Calculated properties

Within r²SCAN, CaAuInAl [Amm2] is found to have an E_above_hull of 37 meV/atom, a cohesive energy of 3.50 eV atom⁻¹, an electronic DOS g(EF) of 0.28 per eV per atom, an unrenormalised electronic heat capacity coefficient of 2.68 mJ/(mol K²), a crystallographic density Dx of 7.24 g/cc and a SOC-corrected formation energy of -0.645 eV atom⁻¹. Within r²SCAN, NiPt3Cu12 [P4/mmm] is found to have an E_above_hull of 16 meV/atom, a cohesive energy of 4.38 eV atom⁻¹, an electronic DOS g(EF) of 0.44 per eV per atom, an unrenormalised electronic heat capacity coefficient of 16.6 mJ/(mol K²), a crystallographic density Dx of 12 g/cc and a SOC-corrected formation energy of -0.099 eV atom⁻¹. Within r²SCAN, TaPtSi [Pnma] is found to have an E_above_hull of 0.0 meV/atom, a cohesive energy of 6.86 eV atom⁻¹, an electronic DOS g(EF) of 0.48 per eV per atom, an unrenormalised electronic heat capacity coefficient of 3.39 mJ/(mol K²), a crystallographic density Dx of 14.83 g/cc and a SOC-corrected formation energy of -0.742 eV atom⁻¹. Within r²SCAN, YAgAs2 [I4/mmm] is found to have an E_above_hull of 65 meV/atom, a cohesive energy of 4.03 eV atom⁻¹, an electronic DOS g(EF) of 0.20 per eV per atom, an unrenormalised electronic heat capacity coefficient of 1.84 mJ/(mol K²) and a crystallographic density Dx of 7.00 g/cc. MgMnCu4Ga2 [P4/mmm] was studied in r²SCAN, where its E_above_hull equals 56 meV/atom, its cohesive energy equals 3.41 eV atom⁻¹, its electronic DOS g(EF) equals 0.25 per eV per atom, its unrenormalised electronic heat capacity coefficient equals 4.64 mJ/(mol K²) and its crystallographic density Dx equals 7.34 g/cc. PaSn4S7 [Cm] was studied in r2SCAN+rVV10, where its E_above_hull equals 67 meV/atom, its cohesive energy equals 4.34 eV atom⁻¹, its electronic DOS g(EF) equals 0.40 per eV per atom, its unrenormalised electronic heat capacity coefficient equals 11.3 mJ/(mol K²), its crystallographic density Dx equals 5.00 g/cc and its SOC-corrected formation energy equals -0.820 eV atom⁻¹. Within r²SCAN, Pd4ZnIn3 [P4/mmm] is found to have an E_above_hull of 22 meV/atom, a cohesive energy of 3.69 eV atom⁻¹, an electronic DOS g(EF) of 0.33 per eV per atom, an unrenormalised electronic heat capacity coefficient of 6.24 mJ/(mol K²) and a crystallographic density Dx of 10.47 g/cc. Within r²SCAN, NiPt4Zn3 [I4/mmm] is found to have an E_above_hull of 4 meV/atom, a cohesive energy of 4.48 eV atom⁻¹, an electronic DOS g(EF) of 0.32 per eV per atom, an unrenormalised electronic heat capacity coefficient of 6.08 mJ/(mol K²), a crystallographic density Dx of 15.47 g/cc and a SOC-corrected formation energy of -0.476 eV atom⁻¹. Zr4Ru5Ga [P4/mmm] was studied in r²SCAN, where its E_above_hull equals 22 meV/atom, its cohesive energy equals 6.38 eV atom⁻¹, its electronic DOS g(EF) equals 0.25 per eV per atom, its unrenormalised electronic heat capacity coefficient equals 5.8 mJ/(mol K²) and its crystallographic density Dx equals 9.41 g/cc. Within r²SCAN, La2BC2 [C2/m] is found to have an E_above_hull of 0.0 meV/atom, a cohesive energy of 6.29 eV atom⁻¹, an electronic DOS g(EF) of 0.27 per eV per atom, an unrenormalised electronic heat capacity coefficient of 3.20 mJ/(mol K²) and a crystallographic density Dx of 5.99 g/cc. MgPdZn2Ga [Cmcm] was studied in r²SCAN, where its E_above_hull equals 32 meV/atom, its cohesive energy equals 2.68 eV atom⁻¹, its electronic DOS g(EF) equals 0.23 per eV per atom, its unrenormalised electronic heat capacity coefficient equals 2.70 mJ/(mol K²) and its crystallographic density Dx equals 6.87 g/cc. Ca3Ge5 [P-62m] was studied in r²SCAN, where its E_above_hull equals 55 meV/atom, its cohesive energy equals 3.76 eV atom⁻¹, its electronic DOS g(EF) equals 0.36 per eV per atom, its unrenormalised electronic heat capacity coefficient equals 6.88 mJ/(mol K²) and its crystallographic density Dx equals 4.27 g/cc. NiIrZn [I4mm] was studied in r²SCAN, where its E_above_hull equals 90 meV/atom, its cohesive energy equals 4.50 eV atom⁻¹, its electronic DOS g(EF) equals 0.69 per eV per atom, its unrenormalised electronic heat capacity coefficient equals 4.86 mJ/(mol K²), its crystallographic density Dx equals 13.7 g/cc and its SOC-corrected formation energy equals -0.097 eV atom⁻¹. Within r2SCAN+rVV10, AgGe2Te3 [Immm] is found to have an E_above_hull of 24 meV/atom, a cohesive energy of 3.18 eV atom⁻¹, an electronic DOS g(EF) of 0.41 per eV per atom, an unrenormalised electronic heat capacity coefficient of 5.82 mJ/(mol K²), a crystallographic density Dx of 6.99 g/cc and a SOC-corrected formation energy of -0.038 eV atom⁻¹. AgZn [I4_1/amd] was studied in r²SCAN, where its E_above_hull equals 17 meV/atom, its cohesive energy equals 2.20 eV atom⁻¹, its electronic DOS g(EF) equals 0.21 per eV per atom, its unrenormalised electronic heat capacity coefficient equals 0.98 mJ/(mol K²) and its crystallographic density Dx equals 9.22 g/cc. Within r²SCAN, Zr5Ge4 [P4_12_12] is found to have an E_above_hull of 0.0 meV/atom, a cohesive energy of 5.81 eV atom⁻¹, an electronic DOS g(EF) of 0.57 per eV per atom, an unrenormalised electronic heat capacity coefficient of 12.15 mJ/(mol K²) and a crystallographic density Dx of 7.13 g/cc. Pb2EuAtF5 [P4/nmm] was studied in r²SCAN, where its E_above_hull equals 83 meV/atom, its electronic DOS g(EF) equals 0.15 per eV per atom, its unrenormalised electronic heat capacity coefficient equals 3.24 mJ/(mol K²), its crystallographic density Dx equals 8.12 g/cc and its SOC-corrected formation energy equals -2.630 eV atom⁻¹. Within r²SCAN, Ca2RhZn2 [Immm] is found to have an E_above_hull of 20 meV/atom, a cohesive energy of 2.92 eV atom⁻¹, an electronic DOS g(EF) of 0.44 per eV per atom, an unrenormalised electronic heat capacity coefficient of 5.15 mJ/(mol K²) and a crystallographic density Dx of 4.87 g/cc. Within r²SCAN, Mg3Rh4Sn4 [Immm] is found to have an E_above_hull of 114 meV/atom, a cohesive energy of 4.05 eV atom⁻¹, an electronic DOS g(EF) of 0.50 per eV per atom, an unrenormalised electronic heat capacity coefficient of 13.0 mJ/(mol K²), a crystallographic density Dx of 7.88 g/cc and a SOC-corrected formation energy of -0.413 eV atom⁻¹. SrZnIn3 [I4mm] was studied in r²SCAN, where its E_above_hull equals 0.0 meV/atom, its cohesive energy equals 2.51 eV atom⁻¹, its electronic DOS g(EF) equals 0.24 per eV per atom, its unrenormalised electronic heat capacity coefficient equals 2.80 mJ/(mol K²) and its crystallographic density Dx equals 6.38 g/cc. La2Pd3Al9 [Cmcm] was studied in r²SCAN, where its E_above_hull equals 21 meV/atom, its cohesive energy equals 4.45 eV atom⁻¹, its electronic DOS g(EF) equals 0.41 per eV per atom, its unrenormalised electronic heat capacity coefficient equals 13.6 mJ/(mol K²) and its crystallographic density Dx equals 5.55 g/cc. Tl6RuO6 [R-3] was studied in r²SCAN, where its E_above_hull equals 0.0 meV/atom, its cohesive energy equals 3.59 eV atom⁻¹, its electronic DOS g(EF) equals 0.18 per eV per atom, its unrenormalised electronic heat capacity coefficient equals 5.5 mJ/(mol K²), its crystallographic density Dx equals 10 g/cc and its SOC-corrected formation energy equals -0.778 eV atom⁻¹. Experimentally, Zr5Ge3 (P63/mcm) has a density of 7.29 g/cm³ (Mn5Si3 type, x-ray density). Zr5Ge3 [P6_3/mcm] was studied in r²SCAN, where its E_above_hull equals 0.0 meV/atom, its cohesive energy equals 5.89 eV atom⁻¹, its electronic DOS g(EF) equals 0.42 per eV per atom, its unrenormalised electronic heat capacity coefficient equals 7.84 mJ/(mol K²) and its crystallographic density Dx equals 7.04 g/cc. Within r²SCAN, Ta2NbRh [P4/mmm] is found to have an E_above_hull of 67 meV/atom, a cohesive energy of 7.23 eV atom⁻¹, an electronic DOS g(EF) of 0.82 per eV per atom, an unrenormalised electronic heat capacity coefficient of 7.72 mJ/(mol K²), a crystallographic density Dx of 13.71 g/cc and a SOC-corrected formation energy of -0.288 eV atom⁻¹. Within r²SCAN, YGaGe [I41md] is found to have an E_above_hull of 30 meV/atom, a cohesive energy of 4.32 eV atom⁻¹, an electronic DOS g(EF) of 0.25 per eV per atom, an unrenormalised electronic heat capacity coefficient of 1.77 mJ/(mol K²) and a crystallographic density Dx of 6.22 g/cc. LaNiAsN [P4/nmm] was studied in r²SCAN, where its E_above_hull equals 0.0 meV/atom, its cohesive energy equals 5.08 eV atom⁻¹, its electronic DOS g(EF) equals 0.33 per eV per atom, its unrenormalised electronic heat capacity coefficient equals 3.12 mJ/(mol K²) and its crystallographic density Dx equals 7.46 g/cc. Within r²SCAN, YGaSn [P3m1] is found to have an E_above_hull of 81 meV/atom, a cohesive energy of 4.03 eV atom⁻¹, an electronic DOS g(EF) of 0.05 per eV per atom, an unrenormalised electronic heat capacity coefficient of 0.33 mJ/(mol K²), a crystallographic density Dx of 6.31 g/cc and a SOC-corrected formation energy of -0.626 eV atom⁻¹. Ag2AuVS4 [I-42m] was studied in r²SCAN, where its E_above_hull equals 87 meV/atom, its cohesive energy equals 3.61 eV atom⁻¹, its electronic DOS g(EF) equals 0.08 per eV per atom, its unrenormalised electronic heat capacity coefficient equals 1.44 mJ/(mol K²), its crystallographic density Dx equals 5.61 g/cc and its SOC-corrected formation energy equals -0.401 eV atom⁻¹. Zr2Cr4Co3C3 [C2/c] was studied in r²SCAN, where its E_above_hull equals 127 meV/atom, its cohesive energy equals 5.40 eV atom⁻¹, its electronic DOS g(EF) equals 0.60 per eV per atom, its unrenormalised electronic heat capacity coefficient equals 16.9 mJ/(mol K²) and its crystallographic density Dx equals 7.15 g/cc. La2Rh4Sb3As [P-4m2] was studied in r²SCAN, where its E_above_hull equals 25 meV/atom, its cohesive energy equals 4.98 eV atom⁻¹, its electronic DOS g(EF) equals 0.53 per eV per atom, its unrenormalised electronic heat capacity coefficient equals 12.5 mJ/(mol K²), its crystallographic density Dx equals 8.90 g/cc and its SOC-corrected formation energy equals -0.962 eV atom⁻¹. Within r²SCAN, Y3Co7Zn2 [R-3m] is found to have an E_above_hull of 51 meV/atom, a cohesive energy of 4.18 eV atom⁻¹, an electronic DOS g(EF) of 0.49 per eV per atom, an unrenormalised electronic heat capacity coefficient of 13.7 mJ/(mol K²) and a crystallographic density Dx of 7.39 g/cc. Y6NSe3S2 [C2/m] was studied in r²SCAN, where its E_above_hull equals 29 meV/atom, its cohesive energy equals 5.65 eV atom⁻¹, its electronic DOS g(EF) equals 0.31 per eV per atom, its unrenormalised electronic heat capacity coefficient equals 8.8 mJ/(mol K²) and its crystallographic density Dx equals 5.48 g/cc.